Computed values

CdZnBa4 (Cmmm, no. 65); DFT-PBEsol; unit cell volume: 504.8 Å³; number of formula units Z: 2
Ga3InSe4 (P3m1, no. 156); PET-OMAD-S+D3(BJ) (machine-learned potential); unit cell volume (8 atoms): 191.5 Å³
PbIrY (P-62m, no. 189); DFT-r2SCAN; unit cell volume (Z = 3): 197.7 Å³
VWN2 (P63/mmc, no. 194); DFT-PBE; unit cell volume: 75.59 Å³; number of atoms in the cell: 8
C20H34N6NiO4 (P-1, no. 2); r2SCAN+rVV10; unit cell volume: 521.3 Å³; number of atoms in the cell: 65
Mo2NbTaAs8 (P1, no. 1); DFT-PBE; unit cell volume: 213.5 Å³; number of formula units Z: 1
VNbO4 (Cmmm); DFT-PBE; unit cell volume: 133.8 Å³; number of formula units Z: 2
GaRbO2 (Pna21, no. 33); DFT-r2SCAN; unit cell volume (16 atoms): 262.9 Å³
PtMo3B4 (Pmmm, no. 47); DFT-PBEsol; unit cell volume (Z = 1): 82.07 Å³
B2 AgSc; DFT-PBEsol; unit cell volume (2 atoms): 38.61 Å³
Co7O2(AsO6)(AsO4) (Imma); r2SCAN+U; unit cell volume: 899.6 Å³; number of atoms in the cell: 84
Cd2LaTlSe4 (P-3m1, no. 164); DFT-r2SCAN; unit cell volume: 246.2 Å³; number of atoms in the cell: 8